Simulation summary

orthorhombic ZnSn₂O₅ [Cmcm, #63], Sb dopant on a Sn site (Sb(Sn)), optimal growth conditions for forming the defect by r²SCAN with HSE06 band edges → ΔE_f(q = +1) with the Fermi energy at the VBM -2.53 eV, ΔE_f(q = -1) with the Fermi energy at the VBM 3.67 eV
hexagonal Ba₃(BO₃)As [P6₃/mmc, #194], K dopant on a Ba site (K(Ba)), Wyckoff position 4f (1/3, 2/3, 0.6), most favorable growth conditions for the defect by r²SCAN with HSE06 band edges (remark: further charges may be stable) → ΔE_f(q = 0) with the Fermi energy at the VBM 0.62 eV, ΔE_f(q = -1) with the Fermi energy at the VBM 0.91 eV
tetragonal Cu₂AlBS₄ [I4̄, #82], Gd dopant on a Cu site (Gd(Cu)), 2c site (0, 0.5, 0.25), most favorable growth conditions for this defect by r²SCAN with HSE06 band edges → ΔE_f(q = +1) with the Fermi energy at the VBM 2.87 eV, ΔE_f(q = 0) with the Fermi energy at the VBM 5.09 eV, ΔE_f(q = -1) with the Fermi energy at the VBM 7.90 eV, ΔE_f(q = -2) with the Fermi energy at the VBM 10.74 eV
monoclinic Ba₂Hf₃O₈ [C2/m, #12], Hf-site vacancy (V(Hf)), 4h position, fractional coordinates 0, 0.26, 0.5, optimal growth conditions for forming this defect by r²SCAN with HSE06 band edges (remark: further charges may be stable) → ΔE_f(q = +4) with the Fermi energy at the VBM 2.44 eV, ΔE_f(q = +3) with the Fermi energy at the VBM 2.32 eV, ΔE_f(q = +2) with the Fermi energy at the VBM 3.17 eV, ΔE_f(q = +1) with the Fermi energy at the VBM 4.06 eV, ΔE_f(q = 0) with the Fermi energy at the VBM 5.55 eV, ΔE_f(q = -1) with the Fermi energy at the VBM 7.19 eV
orthorhombic ZnBeTe₂ [Pmn2₁, #31], Zn-site vacancy (V(Zn)), optimal growth conditions for forming the defect by r²SCAN+rVV10 with HSE06 band edges (remark: further charges may be stable) → ΔE_f(q = -1) with the Fermi energy at the VBM 1.71 eV, ΔE_f(q = -2) with the Fermi energy at the VBM 2.36 eV
trigonal Cs₂Sn(NH₂)₆ [P3̄, #147], Eu dopant on a Sn site (Eu(Sn)), chemical potentials set by the host's decomposition products by r²SCAN+rVV10 with HSE06 band edges (remark: further charges may be stable) → ΔE_f(q = 0) with the Fermi energy at the VBM 1.53 eV, ΔE_f(q = -1) with the Fermi energy at the VBM 3.15 eV, ΔE_f(q = -2) with the Fermi energy at the VBM 7.33 eV
3R-tungsten diselenide, Re dopant on a W site (Re(W)), optimal growth conditions for forming the defect by r²SCAN+rVV10 with HSE06 band edges → ΔE_f(q = +1) with the Fermi energy at the VBM -0.03 eV, ΔE_f(q = 0) with the Fermi energy at the VBM 1.03 eV
orthorhombic Au₂(SeO₃)₂(SeO₄) [Cmc2₁, #36], Cl dopant on an O site (Cl(O)), lattice site 4a (0 0.29 0.81), host decomposition products as atomic reservoirs by r²SCAN+rVV10 with HSE06 band edges → ΔE_f(q = +1) with the Fermi energy at the VBM 0.17 eV, ΔE_f(q = -1) with the Fermi energy at the VBM 4.69 eV
hexagonal SrCaP₂ [P6̄2m, #189], Se dopant on a P site (Se(P)), 4h position, fractional coordinates 1/3, 2/3, 0.31, in the growth environment where the defect forms most easily by r²SCAN+rVV10 with HSE06 band edges → ΔE_f(q = +1) with the Fermi energy at the VBM 1.45 eV, ΔE_f(q = 0) with the Fermi energy at the VBM 1.55 eV, ΔE_f(q = -1) with the Fermi energy at the VBM 2.01 eV
orthorhombic MgPdPt₂O₆ [Cmmm, #65], Fe dopant on a Mg site (Fe(Mg)), chemical potentials set by the host's decomposition products by r²SCAN with HSE06 band edges → ΔE_f(q = 0) with the Fermi energy at the VBM 1.14 eV, ΔE_f(q = -2) with the Fermi energy at the VBM 6.12 eV
monoclinic Sr₂GaSiP [P2₁/m, #11], Ga-site vacancy (V(Ga)), optimal growth conditions for forming the defect by r²SCAN+rVV10 with HSE06 band edges → ΔE_f(q = +2) with the Fermi energy at the VBM 0.57 eV, ΔE_f(q = +1) with the Fermi energy at the VBM 0.27 eV, ΔE_f(q = 0) with the Fermi energy at the VBM 0.70 eV
monoclinic HfO2 [P21/c], interstitial Pd, in the growth that favours it most by r²SCAN with HSE06 band edges → ΔE_f(q = +4) with the Fermi energy at the VBM -1.81 eV, ΔE_f(q = +3) with the Fermi energy at the VBM -1.98 eV, ΔE_f(q = +2) with the Fermi energy at the VBM -1.62 eV, ΔE_f(q = +1) with the Fermi energy at the VBM 1.31 eV, ΔE_f(q = 0) with the Fermi energy at the VBM 4.35 eV, ΔE_f(q = -1) with the Fermi energy at the VBM 9.41 eV
monoclinic lanthanum tantalate, Dy dopant on a La site (Dy(La)), optimal growth conditions for forming the defect by r²SCAN with HSE06 band edges (remark: further charges may be stable) → ΔE_f(q = 0) with the Fermi energy at the VBM 0.48 eV
W3Te2Se4 [P-6m2], W vacancy, site 1a at 0 0 0, in the growth that favours it most by r²SCAN+rVV10 with HSE06 band edges → ΔE_f(q = +2) with the Fermi energy at the VBM 1.54 eV, ΔE_f(q = +1) with the Fermi energy at the VBM 1.64 eV, ΔE_f(q = 0) with the Fermi energy at the VBM 2.05 eV, ΔE_f(q = -1) with the Fermi energy at the VBM 2.80 eV, ΔE_f(q = -2) with the Fermi energy at the VBM 3.94 eV
orthorhombic MgZnS₂ [Pmc2₁, #26], S-site vacancy (V(S)), 2a (0, 0.17, 0.39), allowed μ_i giving the lowest defect ΔH_f by r²SCAN with HSE06 band edges → ΔE_f(q = +2) with the Fermi energy at the VBM -1.88 eV, ΔE_f(q = +1) with the Fermi energy at the VBM 0.54 eV, ΔE_f(q = 0) with the Fermi energy at the VBM 2.53 eV, ΔE_f(q = -1) with the Fermi energy at the VBM 5.92 eV, ΔE_f(q = -2) with the Fermi energy at the VBM 9.67 eV
MgSiP2 [Pna21], Si vacancy, in the growth that favours it most by r²SCAN with HSE06 band edges (remark: further charges may be stable) → ΔE_f(q = -2) with the Fermi energy at the VBM 6.73 eV, ΔE_f(q = -3) with the Fermi energy at the VBM 8.82 eV, ΔE_f(q = -4) with the Fermi energy at the VBM 11.09 eV